Crystal, Symmetry, Method, Result
Ni5GeO4(BO3)2, Pmc21, r2SCAN+U, Ge-site Vzz -5.32 ×10²¹ V/m²; electric field gradient asymmetry η at the germanium nucleus 0.53; absolute value of the nuclear quadrupole coupling constant of germanium 25.2 MHz; maximum germanium nuclear quadrupole resonance (NQR) frequency 4.11 MHz
Cs2Ni2PtSe4, Fmmm, r2SCAN+rVV10, Cs-site Vzz -4.82 ×10²¹ V/m²; electric field gradient asymmetry η at the cesium nucleus 0.89; absolute value of the nuclear quadrupole coupling constant of cesium 0.400 MHz; maximum cesium nuclear quadrupole resonance (NQR) frequency 0.078 MHz; Ni-site Vzz -13.0 ×10²¹ V/m²; electric field gradient asymmetry η at the nickel nucleus 0.31
Sr₃Ga₂HfO₈, P-3m1, DFT-r2SCAN, Ga-site Vzz -10.9 ×10²¹ V/m²; electric field gradient asymmetry η at the gallium nucleus 0.00; absolute value of the nuclear quadrupole coupling constant of gallium 45.1 MHz; maximum gallium nuclear quadrupole resonance (NQR) frequency 22.5 MHz; Hf-site Vzz -8.83 ×10²¹ V/m²; electric field gradient asymmetry η at the hafnium nucleus 0.00
Rb₂Pu₃VO₁₂, C2/m, r2SCAN+U, Rb-site Vzz -0.70 ×10²¹ V/m²; electric field gradient asymmetry η at the rubidium nucleus 0.62; absolute value of the nuclear quadrupole coupling constant of rubidium 2.26 MHz; maximum rubidium nuclear quadrupole resonance (NQR) frequency 1.20 MHz; V-site Vzz 14.8 ×10²¹ V/m²; electric field gradient asymmetry η at the vanadium nucleus 0.07
SrPt₂O₄, I4₁/a, DFT-r2SCAN, Sr-site Vzz 4.26 ×10²¹ V/m²; electric field gradient asymmetry η at the strontium nucleus 0.00; absolute value of the nuclear quadrupole coupling constant of strontium 31.4 MHz; maximum strontium nuclear quadrupole resonance (NQR) frequency 5.24 MHz; O-site Vzz 8.55 ×10²¹ V/m²; electric field gradient asymmetry η at the oxygen nucleus 0.61
CeAuSn, P6₃mc, DFT-r2SCAN, Sn-site Vzz 6.46 ×10²¹ V/m²; electric field gradient asymmetry η at the tin nucleus 0.01
HoAgPb, P6₃mc, DFT-r2SCAN, Ag-site Vzz 0.68 ×10²¹ V/m²; electric field gradient asymmetry η at the silver nucleus 0.00; Pb-site Vzz 11.9 ×10²¹ V/m²; electric field gradient asymmetry η at the lead nucleus 0.00
RbLaO₂, P6₃/mmc, DFT-r2SCAN, Rb-site Vzz -8.82 ×10²¹ V/m²; electric field gradient asymmetry η at the rubidium nucleus 0.00; absolute value of the nuclear quadrupole coupling constant of rubidium 28.5 MHz; maximum rubidium nuclear quadrupole resonance (NQR) frequency 14.2 MHz; La-site Vzz 19.2 ×10²¹ V/m²; electric field gradient asymmetry η at the lanthanum nucleus 0.00
Li3Y3ZrTe8, R-3m, r2SCAN+rVV10, Zr-site Vzz -1.62 ×10²¹ V/m²; electric field gradient asymmetry η at the zirconium nucleus 0.00; absolute value of the nuclear quadrupole coupling constant of zirconium 6.91 MHz; maximum zirconium nuclear quadrupole resonance (NQR) frequency 2.07 MHz
Rb₄ZnSb₂, R-3m, r2SCAN+rVV10, Zn-site Vzz -14.2 ×10²¹ V/m²; electric field gradient asymmetry η at the zinc nucleus 0.00; absolute value of the nuclear quadrupole coupling constant of zinc 41.8 MHz; maximum zinc nuclear quadrupole resonance (NQR) frequency 12.5 MHz; Sb-site Vzz 10.7 ×10²¹ V/m²; electric field gradient asymmetry η at the antimony nucleus 0.00
BaSr₂PbO₅, Immm, DFT-r2SCAN, Ba-site Vzz 11.7 ×10²¹ V/m²; electric field gradient asymmetry η at the barium nucleus 0.24; absolute value of the nuclear quadrupole coupling constant of barium 66.7 MHz; maximum barium nuclear quadrupole resonance (NQR) frequency 33.7 MHz; Sr-site Vzz -7.07 ×10²¹ V/m²; electric field gradient asymmetry η at the strontium nucleus 0.71
AgInBi, Immm, r2SCAN+rVV10, Bi-site Vzz 17.7 ×10²¹ V/m²; electric field gradient asymmetry η at the bismuth nucleus 0.14; absolute value of the nuclear quadrupole coupling constant of bismuth 180 MHz; maximum bismuth nuclear quadrupole resonance (NQR) frequency 30.0 MHz
Ca₃Ac₂UAs₆, C2/m, r2SCAN+rVV10, Ac-site Vzz 8.38 ×10²¹ V/m²; electric field gradient asymmetry η at the actinium nucleus 0.09
TaRhPtCu, I-4m2, DFT-r2SCAN, Cu-site Vzz -3.02 ×10²¹ V/m²; electric field gradient asymmetry η at the copper nucleus 0.00; absolute value of the nuclear quadrupole coupling constant of copper 16.1 MHz; maximum copper nuclear quadrupole resonance (NQR) frequency 8.04 MHz
LaAg₂Sn, P6₃/mmc, DFT-r2SCAN, La-site Vzz 2.54 ×10²¹ V/m²; electric field gradient asymmetry η at the lanthanum nucleus 0.00; absolute value of the nuclear quadrupole coupling constant of lanthanum 12.7 MHz; maximum lanthanum nuclear quadrupole resonance (NQR) frequency 2.72 MHz; Ag-site Vzz 0.28 ×10²¹ V/m²; electric field gradient asymmetry η at the silver nucleus 0.00
YAsSe, Pnma, DFT-r2SCAN, Se-site Vzz -4.13 ×10²¹ V/m²; electric field gradient asymmetry η at the selenium nucleus 0.33